tetragonal ZrS(001) on a cubic NiAl(110) substrate; r2SCAN+rVV10; separation work 1.10 J/m²; shortest interatomic distance across the interface 2.42 Å; work function difference (ZrS minus NiAl) -1.56 eV
a-Zn0.51Ge0.3W0.19Ox; r2SCAN+rVV10 (remark: a learned potential made the glass); c_v (harmonic, 100 K) 0.201 kJ/(kg K); c_v (harmonic, 150 K) 0.283 kJ/(kg K); c_v (harmonic, 200 K) 0.344 kJ/(kg K); c_v (harmonic, 250 K) 0.391 kJ/(kg K); c_v (harmonic, 300 K) 0.426 kJ/(kg K); c_v (harmonic, 400 K) 0.474 kJ/(kg K)
V2CrZn (space group P4/mmm); r2SCAN meta-GGA; wavelength at the reflectance minimum 450 nm; reflectance at the dip 56 %
Zn4MnS5 (space group Cm), (510) surface, ending in Zn4MnS5 over Zn4MnS5, from the bulk band edges; r2SCAN meta-GGA; E_vac − E_CBM 3.5 eV
cubic CdS (space group F-43m); r2SCAN meta-GGA; calculated density 4.72 g/cc; formation energy with respect to competing phases -414 meV/atom; atomisation energy per atom 2.82 eV per atom; vs experimental value: density 4.82 g/cm³ (cubic); CdS (phase not stated): cohesive energy 132 kcal/mol, or 2.86 eV per atom (four-coordinate structure)
Ta3MoAs4P4 (space group Cm), neutral As monovacancy (site 2 of 4), 36-site supercell; r2SCAN meta-GGA; average outward movement of the atoms coordinating the defect site -0.039 Å; largest atomic shift in the host crystal 0.249 Å
ThH2S (space group Pmmn); r2SCAN with spin–orbit coupling; hole-band spin splitting 0.00 meV; valence-band linear Rashba/Dresselhaus spin-splitting coefficient 0.00 eV Å; magnitude of the conduction-band spin splitting 0.00 meV; k-linear conduction-band spin-splitting coefficient 0.00 eV Å
ZrAl2Ga (space group I4/mmm); PET-OMAD-S (machine-learned potential); mean atomic volume 17 Å^3/atom
Hf5MnFe4 (space group P4/mmm); r2SCAN meta-GGA; largest sphere-integrated spin magnetic moment 2.90 Bohr magnetons
Ga2BiSbS4 (space group P2); BEEF-vdW; mean atomic volume 23 Å^3/atom
Ti3Nb3Ge4 (space group Amm2), under biaxial strain of -2% in the (001) plane; r2SCAN meta-GGA; longest Nb–neighbour distance in the first coordination sphere 2.730 Å; ε_⊥ (normal to the (001) plane) 1.448 %
PtBeSi (space group Pnma); r2SCAN meta-GGA; ħω_p 2.63 eV; rms band velocity at the Fermi level 4.61 ×10⁵ m/s; resistivity–mean free path product (ρλ) 35.0 ×10⁻¹⁶ Ω m²; ω_p,min 2.06 eV; maximum Drude plasma frequency 3.34 eV; ρ × λ (best axis) 22.6 ×10⁻¹⁶ Ω m²